Simulation summary

Formula & Symmetry & Theory & Result \\
\hline
LaCu₅PO & P4/nmm, no. 129 & r2SCAN+rVV10 & mass per unit volume 7.40 g/cc; formation energy ΔEcp relative to the most competing phases 13 meV atom⁻¹; cohesive energy Ec 4.90 eV atom⁻¹; density of states at the Fermi energy 0.28 per eV per atom \\
Zn2InSi2As5 & C2221 & r2SCAN+rVV10 & magnetic moment per atom 0.00 μB per atom \\
Cu₃SbTe₄ & P4̄3m, no. 215 & LDA & lowest Γ-point phonon frequency excluding acoustic modes (imaginary reported as negative) 47.31 cm⁻¹ \\
FeW₃ & Fm3̄m, no. 225 & MACE-MPA-0 (machine-learned potential) & longitudinal wave speed cL in a polycrystal 4.925 km/s; transverse sound velocity vt of the polycrystalline aggregate 2.431 km/s; θD from the mean sound velocity 329.4 K \\